According to rev-vdW-DF2, 2H-TaS2 has a cell volume V (6 atoms) of 117.3 Å³ and a volume per atom of 19.55 Å³.
At the PBE+D3(BJ) level, ordered In0.5Ga0.5S [P6_3mc, #186] shows a unit cell volume (8 atoms) of 190.4 Å³.
At the PBEsol level, Ba4Cl5F3 [P-43m] shows a unit-cell volume of 329.4 Å³ and a number of atoms in the cell of 12.
According to HSE06+D3, SrFe12O19 [P63/mmc] (remark: D3 may have made this false) has a unit cell volume (64 atoms) of 678.4 Å³.